Li4NCl [R-3m]
functional: r2SCAN meta-GGA
unit-cell volume (hexagonal axes): 224.5 Å³
number of formula units Z: 3

Li$_{2}$Ag$_{4}$Te$_{2}$Se [P$\bar{3}$m1]
functional: r2SCAN+D4
unit-cell volume (9 atoms): 206.5 Å³

NaBi$_{3}$Te$_{2}$ [P$\bar{3}$m1]
functional: r2SCAN meta-GGA
unit-cell volume (6 atoms): 201.4 Å³
volume per atom: 33.56 Å³

Ca$_{2}$GaIn [Amm2]
functional: GGA-PBEsol
unit-cell volume (8 atoms): 214.4 Å³
volume per atom: 26.81 Å³